DFT results

## Al2In3P4Sb (space group R3m)
DFT-r2SCAN results
unit cell volume (hexagonal axes): 756.4 Å³
number of atoms in the cell: 30

## Pt7GeSi6 (space group P4/mmm)
DFT-PBEsol results
conventional cell volume: 203.4 Å³
number of formula units Z: 1
volume per atom: 14.53 Å³